At the r2SCAN shifted to the HSE06 gap level, IrSnAlO6 in P-31c shows an onset of direct absorption at 10 per μm of 1.00 eV, a direct absorption at 589 nm of 24 per μm and an efficiency of an ideal solar cell 0.5 μm thick by direct absorption of 31.0 %. According to r2SCAN+U shifted to the HSE06 gap, NbCrCa2O6 in Fm-3m has an onset of direct absorption at 10 per μm of 4.34 eV, a direct absorption at 589 nm of 0.00 per μm and an efficiency of an ideal solar cell 0.5 μm thick by direct absorption of 0.1 %. At the r2SCAN shifted to the HSE06 gap level, spinel cadmium gallium oxide in Fd-3m shows an onset of direct absorption at 10 per μm of 4.26 eV, a direct absorption at 589 nm of 0.00 per μm and an efficiency of an ideal solar cell 0.5 μm thick by direct absorption of 1.2 %. At the r2SCAN+rVV10 shifted to the HSE06 gap level, Zr2ICl5 in Amm2 shows an onset of direct absorption at 10 per μm of 1.23 eV and an efficiency of an ideal solar cell 0.5 μm thick by direct absorption of 25.7 %.